DFT results

Crystal & Space group & Theory & Permittivity at 633 nm (ε1) & Permittivity at 633 nm (ε2) \\
\hline
TiCo$_3$B$_2$ & No. 191 & r2SCAN & -2.9 & 23 \\
PdAgAu$_6$ & No. 38 & r2SCAN & -9.0 & 10 \\
CuAu$_8$In$_2$ & No. 12 & r2SCAN & -14 & 9.8 \\
V$_7$Al & No. 65 & r2SCAN & -1.5 & 22 \\
Ca$_2$MgPt$_4$Sb$_3$ & No. 115 & r2SCAN & -3.2 & 9.9 \\
Ca$_3$Y$_2$ScSe$_6$ & No. 12 & r2SCAN & 0.24 & 1.8 \\
AuSiTe & No. 12 & r2SCAN+rVV10 & 6.4 & 11 \\
Sc$_3$NiAu$_2$Zn$_3$ & No. 189 & r2SCAN & -7.0 & 19 \\
Zr$_8$RhPd$_3$ & No. 123 & r2SCAN & -5.0 & 28 \\
La$_4$GeBi$_2$Se & No. 10 & r2SCAN+rVV10 & 6.4 & 7.9 \\
CaAg$_3$Sb$_2$ & No. 71 & r2SCAN & 16 & 25 \\
Ba$_2$Pd$_3$AuBi$_4$ & No. 115 & r2SCAN+rVV10 & -1.9 & 11 \\
LaScSn & No. 129 & r2SCAN & 9.2 & 17 \\
Pt$_3$Ga & No. 127 & r2SCAN & 5.8 & 33 \\
Ta$_2$Mo & No. 63 & r2SCAN & -0.99 & 22 \\
Ba$_3$LaAg$_4$ & No. 123 & r2SCAN & 0.75 & 7.8 \\
Sr$_2$Au$_6$Al & No. 225 & r2SCAN & -11 & 20 \\
BaPt$_5$Au$_7$ & No. 44 & r2SCAN & -4.9 & 17 \\
Ni$_9$Ga$_2$Ge & No. 123 & r2SCAN & -13 & 26 \\
FeNbN & P4/nmm & r2SCAN & 3.4 & 19 \\
NbWMo & No. 12 & r2SCAN & -2.5 & 25 \\
Nb$_5$VRh$_2$ & No. 115 & r2SCAN & -5.4 & 39 \\
Sc4Al3Ge & Pmm2 & r2SCAN & 0.73 & 13 \\
Nb3PTe3 & P63/m & r2SCAN & 6.0 & 13 \\
Y$_2$NbIr$_4$Ge$_3$ & No. 115 & r2SCAN & 8.1 & 15 \\
YbPo & No. 225 & r2SCAN+rVV10 & 6.4 & 2.5 \\
Nb2C & Pnnm & r2SCAN & 5.0 & 21 \\
Hf$_2$CuGa & No. 38 & r2SCAN & -2.6 & 13 \\
Sr$_2$MgAu$_2$ & No. 71 & r2SCAN & -9.9 & 6.8 \\
ZrIrIn$_5$ & No. 123 & r2SCAN & 3.0 & 21 \\
Ca$_8$Pt$_2$Ga & No. 12 & r2SCAN & -7.8 & 11 \\
Re$_2$Co$_{21}$B$_6$ & No. 225 & r2SCAN & -1.4 & 31 \\